Simulation summary

According to r2SCAN+U, NaFe(SO4)F (space group C2/c) has a Vzz at the Na nucleus of 1.47 ×10²¹ V/m², a (Vxx − Vyy)/Vzz at the Na site of 0.82, an unsigned quadrupole coupling constant (QCC) of Na of 3.70 MHz, a highest nuclear quadrupole resonance frequency of sodium of 2.05 MHz, a Vzz at the Fe nucleus of 15.0 ×10²¹ V/m² and a (Vxx − Vyy)/Vzz at the Fe site of 0.24.
At the r2SCAN+U+rVV10 level, RbCrCl3 (space group C2/c) (at 300 K) shows a wavenumber below which modes carry 50% of the heat in a polycrystal with 100 nm grains of 31 cm^-1 and a wavenumber below which modes carry 90% of the heat in a polycrystal with 100 nm grains of 116 cm^-1.
According to PBEsol, TlGeSbBr₆ (space group P312, No. 149) has an elastic stiffness coefficient c13 of 12.44 GPa, an elastic stiffness coefficient c33 of 14.19 GPa, an elastic stiffness coefficient c44 of 7.11 GPa, a ν (Hill average) of 0.355, a longitudinal sound speed in the polycrystalline material of 2.192 km/s and an isotropic aggregate VS of 1.038 km/s.
At the r2SCAN level, Al3NAs2 (space group I-4m2) (+3% biaxial strain in the (001) plane) shows a strain perpendicular to the (001) plane of -3.526 %.
At the r2SCAN+rVV10 level, InBiS₃ (space group P2₁/m, No. 11) shows a BTE-calculated LTC along the a axis at 300 K using r2SCAN of 1.33 W/(m K), a BTE-calculated b-direction phonon thermal conductivity κph at 300 K in r2SCAN of 2.37 W/(m K), a κL along c at 300 K (r2SCAN-BTE) of 1.54 W/(m K), a Λ50 at 300 K (phonon BTE, r2SCAN) of 24.0 nm, a Tr(κL)/3 of the isotopically pure material at 300 K (BTE, r2SCAN functional) of 1.74 W/(m K) and a Γ_4ph/Γ_total of heat-carrying phonons at 300 K (r2SCAN, BTE) of 8.9 %.
At the r2SCAN level, CuK₂P₄O₁₂ (space group Cc, No. 9) shows a theoretical Eg (nonpolar reference) of 1.74 eV.
At the r2SCAN level, MgPdAu4 (space group C2/m) shows a real part of the dielectric constant at a wavelength of 633 nm of -8.5 and an imaginary part of the relative permittivity at 633 nm of 11.
At the r2SCAN+rVV10 level, C₂₄H₂₂Br₆N₄O₂Pt (space group P-1, No. 2) shows a cell volume per atom of 11 A^3/atom.
At the r2SCAN level, the (001) surface of LaCoGe (space group P4/nmm) shows a surface energy σ of 0.5 J/m^2.
According to r2SCAN+rVV10, a neutral Te vacancy in CsBiTe2 (space group R-3m) (Te-rich) has a formation energy E_f of 2.4 eV.
At the r2SCAN+rVV10 level, AlGaTe₃ (space group Cc, No. 9) shows a modulus of elasticity in shear of 19 GPa and an elastic modulus of 48 GPa.
According to r2SCAN, the (101) surface of In₄AgRh₅ (space group P4/mmm, No. 123) (9.4 Å film) has a vacuum work function of 3.9 eV.
According to r2SCAN+rVV10, VCN₂F (space group Cmcm, No. 63) has a modulus of elasticity in shear of 33.2 GPa, an elastic modulus of 81.1 GPa, a Poisson's ratio ν of 0.22, a crystal density of 3.44 g/cm3, a hydrostatic bulk modulus of 36.9 GPa and a universal anisotropy index A^U of 2.3.
At the r2SCAN level, AgCuSn2S4 (space group Fmm2) shows an abs. cross section per particle volume (small sphere in water, 400–700 nm) of 15 μm²/μm³ and an abs. cross section per particle volume (small sphere in water, 700–1350 nm) of 4.2 μm²/μm³.
At the PBEsol level, SnAu₂Sb (space group P4/mmm, No. 123) (+1.6% uniaxial strain along [110]) shows a cell volume per atom of 23 A^3/atom.
According to r2SCAN with the coupling to phonons, Ru₂YSi₂ (space group I4/mmm, No. 139) has a r2SCAN Sommerfeld coefficient of 6.22 mJ/(mol K²).
According to r2SCAN, CuAgSrSe₂ (space group C2/m, No. 12) (remark: elastically unstable) has a C44 of 27.9 GPa, a C55 of 26.2 GPa, a C66 of -8.6 GPa, a C15 of -3.6 GPa, a C25 of -0.1 GPa and a C35 of 8.2 GPa.
At the r2SCAN+rVV10 level, C32H30N6O6V2 (space group P-1) shows a 2p orbital population per C atom (occupied states) of 2.7, an occupied C 2p band center relative to the valence band maximum of -5.75 eV, a 2p orbital population per O atom (occupied states) of 4.7 and an occupied O 2p band center relative to the valence band maximum of -3.01 eV.
According to r2SCAN shifted to the HSE06 gap, PtCa₂O₄ (space group Pbam, No. 55) has an absorption threshold for vertical transitions at α = 1 μm⁻¹ of 3.20 eV, a theoretical onset–gap separation (E_onset − E_gap) of 0.39 eV, an absorption threshold for vertical transitions at α = 10 μm⁻¹ of 4.91 eV, an absorption coefficient at 589 nm from direct transitions of 0.00 per μm and a maximum theoretical PV efficiency for a 0.5-micrometer-thick absorber (direct absorption only) of 2.3 %.
At the r2SCAN level, V₂Ca₂O₇ (space group P-1, No. 2) shows a C24 of 3.1 GPa, a C25 of -3.1 GPa, a C26 of -20.7 GPa, a C34 of -2.7 GPa, a C35 of 2.9 GPa and a C36 of -16.5 GPa.
At the r2SCAN level, ZnCa₂O₃ (space group Cmc2₁, No. 36) shows a crystal density of 3.65 g/cm3, an energy relative to competing phases of 99 meV/atom and an atomisation energy per atom of 4.94 eV atom⁻¹.
According to r2SCAN+rVV10, Mn₅Cd₄Te₉ (space group I-4m2, No. 119) has a net magnetic moment μ of 0.0 μB/atom.
At the r2SCAN level, the (001) surface of Sn₃Rh₄Sr₂Sb (space group P-4m2, No. 115) (top layer Rh, then SnSb and, on the other side, top layer Sr, then Sn) shows a mean surface energy γ of 1.11 J/m^2 and an isotropic part of the mean tensile surface stress of 0.4 N/m.
At the the RPA on formation and cohesion (on r2SCAN's orbitals) level, InTi₂N MAX phase shows a RPA cohesive energy of 5.20 eV atom⁻¹.
According to r2SCAN, melt-quenched amorphous SiScLaOxNy (Si:Sc:La = 73:20:7, O:N = 77:23) (remark: a learned potential made the glass) has a formation energy of -2.619 eV atom⁻¹.
At the PBEsol level, KSrMg4 (space group F-43m) shows a bulk modulus B0 of 22 GPa.
According to r2SCAN+rVV10 with HSE06 band edges, a missing Te atom (v_Te) in HgAg₂GeTe₃Se (space group Cm, No. 8) (site 2a at 0.67 0 0.21, in the growth that favours it most) (remark: further charges may be stable) has a formation energy (charge 0, Fermi level at VBM) of 1.28 eV.
According to r2SCAN+rVV10, Fm-3m RbF(100)/P-62m SrP(10-10) has a work of interfacial separation of 0.595 J/m^2, a minimum atom–atom distance between film and substrate of 2.42 Å and an interface dipole potential of -2.44 eV.
According to PET-OMat-S (machine-learned potential), VMoB2 (space group Cm) has an isotropic aggregate VS of 5.271 km/s and a Debye temperature from elastic constants of 811.6 K.
According to r2SCAN, Nb₃As (space group P4₂/n, No. 86) has an optical reflectivity R at 450 nm of 54 %, an optical reflectivity R at 550 nm of 57 %, an optical reflectivity R at 633 nm of 58 % and an optical reflectivity R at 650 nm of 58 %.
At the r2SCAN level, Sn₅Ir₃Ca₂ (space group Cmc2₁, No. 36) shows a Ca-3d N(EF) per eV per Ca atom of 0.37, an Ir-5d N(EF) per eV per Ir atom of 0.54, a Sn-5s N(EF) per eV per Sn atom of 0.066 and a Sn-5p N(EF) per eV per Sn atom of 0.41.
According to HSE06, C₁₃H₁₂O₅ (space group P2₁, No. 4) has a theoretical bandgap of 4.6 eV.